Calculations on a Fe$_2$B (001) [I4/mcm]/Sb$_2$Te$_3$ (0001) [R$\bar{3}$m] junction with r2SCAN+rVV10 (remark: this method failed a lab check: work of separation) yield a work of separation of 1.75 J/m². Calculations on Cu$_2$In$_2$TeS$_3$ (C2, No. 5) with r2SCAN yield an electron-phonon coupling λ with 0.1 holes per atom in r2SCAN of 0.22, a logarithmic mean energy of the phonons that couple with 0.1 holes per atom in r2SCAN of 12.8 meV, a superconducting temperature by anisotropic theory with 0.1 holes per atom in r2SCAN of 0.0 K and a superconducting temperature with 0.1 holes per atom in r2SCAN of 0.0 K.